Sb replacing Se in LiGeSe2 (P-1, No. 2) (Wyckoff 2i, x = 0.29, y = 0.78, z = 0.4, growth conditions giving the defect its lowest formation energy) was studied in r2SCAN with HSE06 band edges (remark: further charges may be stable), where its formation energy E_f of the defect with charge 0 for a Fermi level at the top of the valence band equals 1.05 eV and its formation energy E_f of the defect with charge -1 for a Fermi level at the top of the valence band equals 2.17 eV.